When ordered SrS0.8Se0.2 (C2/m) is calculated with r²SCAN, the ε_s is 11. We ran r²SCAN on NaHF2 (Pnnm) and found that its ε_s is 5. We ran PBEsol on ordered LiGaSe1.5Te0.5 (C2) and found that its ε_s is 9. When AgYSe2 (C2/m) ((010) in-plane biaxial strain of -1%) is calculated with PBEsol, the ε_s is 15. We ran r2SCANh on Ta2Sr4O9 (P-3c1) and found that its ε_s is 13. As measured, Ta2Sr4O9 (phase not stated) has a static permittivity of 38 (ceramic, microwave frequency). We ran r²SCAN on UNd3O6Cl3 (P63/m) and found that its ε_s is 20. When AgCs2As (Cmcm) (+4.5% (001) biaxial strain, out-of-plane dimension fixed) is calculated with PBEsol (remark: doubtful), the ε_s is 15. When Al2Te3 (Cc) (2 GPa) is calculated with r2SCAN+D3(BJ), the ε_s is 10. When γ-TeO2 (P212121) (-3.6% uniaxial strain along [100], other dimensions held) is calculated with r²SCAN, the ε_s is 16. When unstrained TeO2 (P41212) is measured, the static permittivity is 23.4 (single crystal, 298 K). We ran r²SCAN on ZnBeSeTe (Pmm2) ((010) in-plane biaxial strain of -1%) and found that its ε_s is 9. When ordered KSe0.5S0.5 (P63mc) (+4.5% (0001) biaxial strain, out-of-plane dimension fixed) is calculated with r²SCAN, the ε_s is 8. We ran PBEsol on Cd2GeSe4 (I-42m) (+2.4% (001) biaxial strain, out-of-plane dimension fixed) and found that its ε_s is 11. When 1T-ZrS2 is calculated with PBE, the ε_s is 33. When ZrS2 (P-3m1) is measured, the static permittivity is 34.5 (in the basal plane, infrared reflectivity). When KCsS (R-3m) is calculated with PBEsol, the ε_s is 7. We ran r²SCAN on SrCsF3 (Pm-3m) and found that its ε_s is 24. When CsKSb2SSe3 (P1) (-1.5% biaxial strain in the (001) plane) is calculated with PBEsol, the ε_s is 16.